{"compound": "AgPuBr4", "space_group": "C2/m", "method": "r2SCAN+rVV10", "formation energy [eV per atom]": -1.39}
{"compound": "Hf₂TaB₆", "space_group": "P6/mmm, hexagonal", "method": "PET-MAD-S 1.6 (machine-learned potential)", "formation energy [eV per atom]": -0.98}
{"compound": "Fe₂Co₂Al", "space_group": "R3̄m, rhombohedral", "method": "r²SCAN", "formation energy [eV per atom]": -0.28}
{"compound": "Ti₀.₆₁₉Sn₀.₃₈₁O₂", "space_group": "P4₂/mnm, tetragonal", "system": "statistically disordered mixed crystal", "method": "r²SCAN", "formation energy [eV per atom]": -2.74}
{"compound": "CaRhAlSi2", "space_group": "I-4m2", "method": "r²SCAN", "formation energy [eV per atom]": -0.72}
{"compound": "LiCaGdS3", "space_group": "C2/m", "method": "r²SCAN", "formation energy [eV per atom]": -2.16}
{"compound": "GaInSb2Te6", "space_group": "Imm2", "method": "HSE", "formation energy [eV per atom]": -0.08}
{"compound": "Na2ZnTi3O8", "space_group": "R3m", "method": "r²SCAN", "formation energy [eV per atom]": -2.77}